First-principles data

formula & symmetry & functional & remark & SHG coefficient d$_{31}$ [pm/V] & SHG coefficient d$_{33}$ [pm/V] & SHG coefficient d$_{32}$ [pm/V] \\
\hline
SrGa$_4$O$_7$ & Pmn2$_1$, no. 31 & r2SCAN meta-GGA & signs depend on the cell's orientation & -0.90 & 0.30 & 0.20 \\